{"compound": "Mg₂In", "space_group": "P6̄2m, #189", "method": "r²SCAN", "single-axis rms displacement u_rms (Mg, 0 K) [Å]": 0.066, "single-axis rms displacement u_rms (In, 0 K) [Å]": 0.045}